| Formula | Method | Intrinsic a-axis conductivity per unit relaxation time (σa/τ) at T = 300 K [×10¹⁸ per Ω m s] | Intrinsic a-axis conductivity per unit relaxation time (σa/τ) at T = 600 K [×10¹⁸ per Ω m s] | Intrinsic a-axis conductivity per unit relaxation time (σa/τ) at T = 900 K [×10¹⁸ per Ω m s] | Undoped electrical conductivity over relaxation time along the c axis at 300 K [×10¹⁸ per Ω m s] | Undoped electrical conductivity over relaxation time along the c axis at 600 K [×10¹⁸ per Ω m s] | Undoped electrical conductivity over relaxation time along the c axis at 900 K [×10¹⁸ per Ω m s] |
|---|---|---|---|---|---|---|---|
| tetradymite (Bi2Te2S) | HSE06+SOC | 0.044 | 0.78 | 2.6 | 0.0077 | 0.13 | 0.45 |